Computed values

DFT-r2SCAN predicts that Lu3Al5O12 (Ia-3d) has a dimensionless Fröhlich parameter α (electrons) of 2.93, a large electron polaron binding energy of 220.2 meV, an electron large-polaron effective mass of 1.844 m₀, a high-frequency relative permittivity used in polaron modelling of 3.43, a static dielectric constant used in the polaron calculation of 11.7 and a mean LO-phonon energy ELO of 72 meV.